First-principles data

- In3 Sc2 Y3 (Immm, orthorhombic): r2SCAN Fermi-level density of states 0.83 per eV per atom
- Hf1 Rh2 Y1 (P4/mmm, tetragonal): r2SCAN Fermi-level density of states 0.65 per eV per atom
- Ir1 La4 Rh1 Se2 (P2/m, monoclinic): r2SCAN+rVV10 Fermi-level density of states 0.63 per eV per atom
- Co1 Ni1 (R3̄m, rhombohedral): r2SCAN Fermi-level density of states 0.91 per eV per atom
- La2MnSb4 (P-4m2): r2SCAN+rVV10 Fermi-level density of states 0.33 per eV per atom
- Ba1 Ca1 Cu2 (Amm2, orthorhombic): r2SCAN Fermi-level density of states 0.68 per eV per atom
- Ba5Pd6Ge6 (Im-3m): r2SCAN Fermi-level density of states 0.43 per eV per atom
- Ag1 Sb2 Sn1 Te4 (P2/m, monoclinic): r2SCAN+rVV10 Fermi-level density of states 0.60 per eV per atom
- Pt3 Sc2 (Fdd2, orthorhombic): r2SCAN Fermi-level density of states 0.38 per eV per atom
- In5 La1 Ru1 (P4/mmm, tetragonal): r2SCAN Fermi-level density of states 0.37 per eV per atom
- Al1 V3 W3 (P1̄, triclinic): r2SCAN Fermi-level density of states 0.84 per eV per atom
- Ir4 Nb4 Ru5 (I4/m, tetragonal): r2SCAN Fermi-level density of states 0.61 per eV per atom
- Cr1 Ge1 O1 S1 (Amm2, orthorhombic): r2SCAN+rVV10 Fermi-level density of states 0.21 per eV per atom
- Cu2 Pt2 Ta1 (C2/m, monoclinic): r2SCAN Fermi-level density of states 0.24 per eV per atom
- B2 Ga1 Ir5 Sc2 (P4/mbm, tetragonal): r2SCAN Fermi-level density of states 0.11 per eV per atom
- Al2 Fe1 Pd9 (P4/mmm, tetragonal): r2SCAN Fermi-level density of states 0.69 per eV per atom